Computed values

Rb2BeSe2 (Ibam)
functional: the study of doping limits (r²SCAN+rVV10, against HSE06's band edges)
p-type pinning level E_pin − E_VBM: -0.25 eV
n-type dopability limit below the conduction-band minimum (CBM): 0.69 eV

BaCuScTe3 (Cmcm)
functional: the study of doping limits (r²SCAN, against HSE06's band edges)
p-type pinning level E_pin − E_VBM: -0.49 eV
n-type dopability limit below the conduction-band minimum (CBM): 0.33 eV